Computed values

orthorhombic Ba2Sr2BiSbTe (P212121), light: sun, lifetime: 1, gap: HSE06, bands: semilocal, shift: 0.4
functional: AMSET (on r2SCAN's bands)
remark: with an input set by hand
hole mobility (μh) of the cell's absorber: 40.3 cm²/Vs